formula & space group & method & result \\
\hline
monoclinic P$_2$Rb$_3$S$_8$Sm & P2$_1$, monoclinic & r²SCAN+rVV10 & m$_{h}$* along b 0.64 m0; hole effective mass at 4 degrees from the crystallographic c direction 4.3 m0 \\
YbRe3O12 & P63/m & r2SCAN meta-GGA & m$_{h}$* (ab plane) 22 m0; hole effective mass along c 8.0 m0 \\
La$_{3}$GaO$_{6}$ & #36 & r2SCAN meta-GGA & hole effective mass along c 2.1 m0; hole effective mass along the a axis 10 m0; m$_{h}$* along b 15 m0 \\
KBeCrS$_{3}$ & #63 & r2SCAN meta-GGA & hole effective mass along the a axis 0.49 m0; hole effective mass along c 6.9 m0; m$_{h}$* along b 13 m0 \\
Rb$_{3}$SiS$_{3}$ & #12 & r²SCAN+rVV10 & hole effective mass at 8° from the normal to the ab plane 1.3 m0; m$_{h}$* along b 1.9 m0; effective hole mass along a direction 8° from the a axis 5.3 m0 \\
La$_{3}$InS$_{6}$ & #18 & r2SCAN meta-GGA & m$_{h}$* along b 0.62 m0; hole effective mass along the a axis 3.0 m0; hole effective mass along c 3.1 m0 \\
RbLiY$_{2}$O$_{4}$ & #63 & r2SCAN meta-GGA & hole effective mass along c 2.2 m0; hole effective mass along the a axis 5.7 m0; m$_{h}$* along b 17 m0 \\
CaMgMo$_{2}$O$_{8}$ & #119 & r2SCAN meta-GGA & m$_{h}$* (ab plane) 4.5 m0; hole effective mass along c 4.0 m0 \\
La$_{2}$TiS$_{5}$ & #62 & r2SCAN meta-GGA & hole effective mass along c 0.41 m0; m$_{h}$* along b 0.53 m0; hole effective mass along the a axis 1.6 m0 \\
RbAlCl$_{4}$ & #62 & r²SCAN+rVV10 & m$_{h}$* along b 1.9 m0; hole effective mass along c 12 m0; hole effective mass along the a axis 36 m0 \\
nepheline (KNa$_{3}$Al$_{4}$Si$_{4}$O$_{16}$) & - & r2SCAN meta-GGA & hole effective mass along c 3.5 m0 \\
C11H10Br2O3 & P21 & r²SCAN+rVV10 & m$_{h}$* along b 2.3 m0; out-of-plane hole effective mass (⊥ ab) 4.1 m0; hole effective mass along the a axis 12 m0 \\
TlH$_{2}$F$_{3}$ & #15 & r2SCAN meta-GGA & effective hole mass along a direction 7° from the a axis 0.88 m0; m$_{h}$* along b 1.8 m0; hole effective mass at 7° from the normal to the ab plane 26 m0 \\
Ba2LaRuO6 & R-3 & r2SCAN meta-GGA & m$_{h}$* (ab plane) 3.4 m0; hole effective mass along c 3.0 m0 \\
AgRuCl6 & R-3 & r2SCAN meta-GGA & m$_{h}$* (ab plane) 4.1 m0; hole effective mass along c 6.9 m0 \\
CsLaSe$_{4}$ & #125 & r²SCAN+rVV10 & m$_{h}$* (ab plane) 0.41 m0 \\
SrPb5Br12 & C2/m & r²SCAN+rVV10 & hole effective mass along the a axis 1.7 m0; m$_{h}$* along b 1.9 m0; out-of-plane hole effective mass (⊥ ab) 9.9 m0 \\
Ag$_{2}$NpO$_{4}$ & #12 & r2SCAN meta-GGA & effective hole mass along a direction 9° from the a axis 2.8 m0; hole effective mass at 9° from the normal to the ab plane 5.4 m0; m$_{h}$* along b 13 m0 \\
Rb$_{2}$AgNp$_{3}$S$_{8}$ & #1 & r²SCAN+rVV10 & hole mass 16° off the (010) normal 0.84 m0; effective hole mass along a direction 2° from the a axis 1.8 m0 \\
K$_{2}$PbRh$_{2}$O$_{6}$ & #12 & r2SCAN meta-GGA & effective hole mass along a direction 2° from the a axis 2.5 m0; m$_{h}$* along b 4.5 m0; hole effective mass at 2° from the normal to the ab plane 25 m0 \\
ErCuW$_{2}$O$_{8}$ & #13 & r2SCAN meta-GGA & hole effective mass at 11 degrees from the crystallographic c direction 1.6 m0; hole effective mass at 11° from the a* axis 4.1 m0; m$_{h}$* along b 9.2 m0 \\
Na$_{9}$LaSi$_{4}$S$_{12}$ & #5 & r2SCAN meta-GGA & hole mass m$_{h}$ at 9 degrees from [101] 2.2 m0; m$_{h}$* along b 7.3 m0; hole effective mass at 26 degrees from the crystallographic c direction 8.9 m0 \\
CsNaWS$_{4}$ & #11 & r²SCAN+rVV10 & m$_{h}$* along b 0.68 m0; hole effective mass along the a axis 3.1 m0; out-of-plane hole effective mass (⊥ ab) 39 m0 \\
K$_{2}$NiVS$_{4}$ & #70 & r²SCAN+rVV10 & hole effective mass along the a axis 2.4 m0; m$_{h}$* along b 13 m0 \\